Simulation summary

Calculations on tetragonal barium antimonide Ba2Sb (I4/mmm) with WC yield a volume of the conventional unit cell (Z = 4) of 490.0 Å³. With r2SCAN, we obtain for Ga2AlSb3 (F222) a volume of the conventional unit cell of 563.0 Å³ and a number of atoms in the cell of 24. Calculations on B2 RuAl (Pm-3m) with rev-vdW-DF2 yield a volume of the conventional unit cell (2 atoms) of 27.01 Å³ and a volume per atom of 13.50 Å³. With SevenNet-l3i5 (machine-learned potential), we obtain for tetragonal cesium zinc chloride Cs2ZnCl5 (P4/mmm) a unit-cell volume of 283.2 Å³, a number of formula units Z of 1 and a volume per atom of 35.40 Å³. Calculations on WNi3AlGa (P4mm) with PET-OMat-S (machine-learned potential) yield a volume of the unit cell of 75.18 Å³, a number of atoms in the cell of 6 and a volume per atom of 12.53 Å³. Calculations on tetragonal Bi2TlO4Br (P4/mmm) with r²SCAN+rVV10 yield a unit cell volume of 137.4 Å³ and a number of atoms in the cell of 8. With Stillinger-Weber (force field), we obtain for trigonal Zn4Cd2S3Se3 (P3m1) a unit cell volume of 274.3 Å³ and a number of atoms in the cell of 12. With PET-MAD-S 1.6+D3(BJ) (machine-learned potential), we obtain for orthorhombic SnGeSi2O8 (Immm) a unit cell volume of 219.9 Å³, a number of formula units Z of 2 and a volume per atom of 9.161 Å³. Calculations on orthorhombic CoPt3 intermetallic (Cmmm) with LDA yield a volume of the conventional unit cell of 110.6 Å³ and a number of formula units Z of 2. Calculations on monoclinic LaGeTe3 (P21/c) with r²SCAN+rVV10 yield a cell volume V (Z = 4) of 652.4 Å³. Calculations on monoclinic AlGaB2O6 (C2/c) with r2SCAN yield a unit cell volume (40 atoms) of 310.0 Å³ and a volume per atom of 7.750 Å³. With PW91, we obtain for rhombohedral BiAuSSe (R3m) a conventional cell volume (hexagonal axes) of 283.0 Å³ and a number of formula units Z of 3. Calculations on tetragonal Al5NP4 (I-4) with PBEsol yield a conventional cell volume (20 atoms) of 357.5 Å³ and a volume per atom of 17.88 Å³. With SG4, we obtain for monoclinic CaCu2Sn2 intermetallic (C2/m) a volume of the unit cell (10 atoms) of 207.2 Å³. Calculations on orthorhombic MnSrOTe (Cmcm) with PBEsol yield a unit cell volume of 357.9 Å³, a number of formula units Z of 4 and a volume per atom of 22.37 Å³. Calculations on monoclinic Sn3GeSi2N8 (Pm) with PBE yield a cell volume of 193.6 Å³, a number of formula units Z of 1 and a volume per atom of 13.83 Å³.